First-principles data

tetragonal TaSi (space group I4<sub>1</sub>/amd) / PET-MAD-S 1.6 (machine-learned potential) (remark: doubtful: it relaxed to a cell whose proportions differ from the given one's by over 8%) / volume of the unit cell (8 atoms) 123.8 Å³
tetragonal Ir<sub>19</sub>Al<sub>14</sub>Si<sub>28</sub> (space group I4/mmm) / DFT-r2SCAN / volume of the unit cell 1831 Å³ / number of formula units Z 2 / volume per atom 15.01 Å³
trigonal PdZrSe<sub>2</sub>S<sub>2</sub> (space group P-3m1) / r2SCAN+rVV10 / unit cell volume (6 atoms) 134.0 Å³
rhombohedral Ag<sub>2</sub>Br<sub>3</sub> (space group R-3c) / GFN1-xTB (tight binding) / unit-cell volume (hexagonal axes, Z = 6) 820.0 Å³ / volume per atom 27.33 Å³
tetragonal LiOH (lithium hydroxide) (space group P4/nmm) / optB86b-vdW / conventional cell volume (6 atoms) 53.34 Å³
orthorhombic Nb<sub>4</sub>Al (space group Fmmm) / DFT-PBEsol / conventional cell volume (Z = 4) 342.0 Å³ / volume per atom 17.10 Å³
hexagonal CuIn (space group P6/mmm) / DFT-HSE06 / volume of the conventional unit cell (Z = 3) 112.8 Å³ / volume per atom 18.81 Å³
cubic TeN<sub>2</sub> (space group Fd-3m) / PET-OMAD-S (machine-learned potential) / volume of the conventional unit cell (Z = 8) 748.6 Å³
tetragonal SrNi<sub>4</sub>Cu<sub>8</sub> (space group I4/mmm) / DFT-r2SCAN / volume of the conventional unit cell 335.1 Å³ / number of formula units Z 2 / volume per atom 12.89 Å³
cubic SnSiO<sub>4</sub> (space group F-43m) / SevenNet-0 (machine-learned potential) / conventional cell volume 548.2 Å³ / number of formula units Z 4
trigonal HfO<sub>2</sub> (hafnium oxide) (space group P3<sub>1</sub>21) / DFT-PBEsol (remark: doubtful) / volume of the unit cell (Z = 3) 217.7 Å³
trigonal LuAsOI (space group P-3m1) / rev-vdW-DF2 / cell volume V (Z = 2) 187.0 Å³